Simulation summary

1. C7H6BFO3 [P-1]: r2SCAN+rVV10 effective mass of holes at 14° to the a-axis 13 m0, hole mass mh at 14° off the b-axis 14 m0, mh at 12° to the (001) plane normal 27 m0
2. CdInO(AsO4) [C2/c]: r2SCAN meta-GGA hole mass parallel to the c-axis 3.7 m0, effective hole mass mh along the reciprocal axis a* 21 m0
3. barium yttrium tantalate (Ba2YTaO6) [C2/m]: r2SCAN meta-GGA mh at 3° to [001] 2.4 m0, effective mass of holes in the b direction 2.5 m0, effective mass of holes at 3° to the bc-plane normal 3.1 m0
4. C12H8O14Sr2 [P-1]: r2SCAN+rVV10 hole effective mass along a direction 2° from [011] 1.2 m0, effective hole mass mh along the reciprocal axis a* 3.2 m0, hole effective mass along a direction 3° from [01−1] 16 m0